Simulation summary

According to r²SCAN, Ba4Ca2Al9 in R-3m has a cell volume V (hexagonal axes, Z = 3) of 1234 Å³ and a volume per atom of 27.42 Å³.

According to r²SCAN, GaAlNSb in Pmc2_1 has a cell volume of 147.1 Å³ and a number of atoms in the cell of 8.

At the r²SCAN level, Ti2Ir6B in P4/mmm shows a cell volume (9 atoms) of 124.3 Å³.

At the vdW-DF-cx level, RbCdCO3H in P-6m2 shows a cell volume of 99.32 Å³, a number of formula units Z of 1 and a volume per atom of 14.19 Å³.

At the PET-MAD-S 1.6 (machine-learned potential) level, RuPt in R-3m shows a unit-cell volume (hexagonal axes) of 85.81 Å³, a number of formula units Z of 3 and a volume per atom of 14.30 Å³.

At the r²SCAN level, Pb2SnZnSe4 in P4/mmm shows a unit cell volume of 214.5 Å³ and a number of atoms in the cell of 8.

At the r²SCAN level, kesterite Na2ZnSnS4 shows a cell volume V of 393.1 Å³ and a number of atoms in the cell of 16.

According to GGA-PBEsol, Cd4STe3 in P3m1 has a unit cell volume (8 atoms) of 254.4 Å³ and a volume per atom of 31.81 Å³.

At the r²SCAN+D3(BJ)+SOC level, ZrPt2S2Se4 in P3m1 shows a cell volume of 194.7 Å³ and a number of formula units Z of 1.

At the GGA-PBEsol level, LaCeCu2Si2 in P-3m1 shows a unit cell volume of 118.9 Å³ and a number of atoms in the cell of 6.

At the r²SCAN level, Sc2MgSb2Te in Immm shows a unit cell volume (12 atoms) of 312.6 Å³.

According to GGA-PBEsol, In2GaAlSb4 in R3m has a conventional cell volume (hexagonal axes) of 760.6 Å³ and a number of formula units Z of 3.

According to r²SCAN, V3Mn2Ge3O in P63/mcm has a volume of the conventional unit cell (18 atoms) of 230.8 Å³.

According to r²SCAN+D3(BJ)-ATM, V3S2 in I4/mmm has a conventional cell volume of 145.4 Å³ and a number of atoms in the cell of 10.

According to HSE, Hf3Ti3Ir2 in R32 has a conventional cell volume (hexagonal axes) of 419.3 Å³ and a number of formula units Z of 3.

At the HSE12s level, Ta2TiMo9 in Immm shows a volume of the conventional unit cell (Z = 2) of 376.1 Å³.

According to r²SCAN+D3(BJ), HCl in Pnma (remark: doubtful: two programs disagree under rev-vdW-DF2) has a unit cell volume of 146.0 Å³ and a number of atoms in the cell of 8.

At the PBE+D3(BJ) level, ZrSnS3Se in P3m1 shows a unit-cell volume (Z = 1) of 135.4 Å³.

At the SCAN level, In5AlP6 in P-4m2 shows a cell volume of 295.0 Å³ and a number of atoms in the cell of 12.

At the r²SCAN level, HgF2 in Fm-3m shows a volume of the conventional unit cell of 172.1 Å³, a number of formula units Z of 4 and a volume per atom of 14.35 Å³.

According to r²SCAN+rVV10, Lu2RuCF2 in Immm has a conventional cell volume (Z = 2) of 167.4 Å³.

According to r²SCAN, FeRuP in Pnma has a conventional cell volume (12 atoms) of 141.6 Å³ and a volume per atom of 11.80 Å³.

At the vdW-DF2 level, Fe4BiAs in Imma shows a unit cell volume (Z = 4) of 432.3 Å³.

According to r²SCAN, TlV3O8 in P2_1/m has a unit cell volume of 327.6 Å³ and a number of atoms in the cell of 24.

According to r²SCAN+rVV10, Pd4AuIn in C2/m has a unit cell volume (12 atoms) of 189.5 Å³ and a volume per atom of 15.79 Å³.

At the r²SCAN level, HfZr7AgAl2Pb4N4 in Pm shows a unit-cell volume of 365.0 Å³ and a number of formula units Z of 1.

At the PBE+D3 level, Nowotny–Juza LiZnP shows a unit cell volume of 179.4 Å³ and a number of atoms in the cell of 12.

At the r²SCAN+U level, Sr3Cr2HfO9 in C2 shows a unit cell volume of 360.3 Å³, a number of atoms in the cell of 30 and a volume per atom of 12.01 Å³.

At the r²SCAN level, SrIr3P2 in C2/m shows a volume of the conventional unit cell (Z = 6) of 586.4 Å³.

According to GGA-PBEsol, ZrTi2Co in Cmcm has a unit cell volume (16 atoms) of 260.8 Å³ and a volume per atom of 16.30 Å³.

At the GGA-PBEsol level, Ge2Sn2S3Se in Cm shows a unit cell volume (16 atoms) of 352.9 Å³ and a volume per atom of 22.06 Å³.

According to r²SCAN+rVV10, BiSnO2Br in P4/mmm has a unit cell volume (10 atoms) of 195.1 Å³ and a volume per atom of 19.51 Å³.